First-principles data

## KPu2Br5 [Immm]
r2SCAN+rVV10 results
density of states effective mass for electrons: 7.1 m0
electron effective density of states (Nc) at room temperature: 4.7e+20 per cm³
separation between the lowest conduction band and the next one of the same spin: 0.03 eV
effective mass of a hole (m*_h): 11 m0
valence-band density-of-states effective mass: 16 m0
effective density of states for holes at room temperature: 1.6e+21 per cm³